Bi<sub>2</sub>Pb<sub>5</sub>Se<sub>8</sub> (P-3m1, trigonal)
functional: r2SCAN+rVV10
total magnetic moment: 0.00 μB per formula unit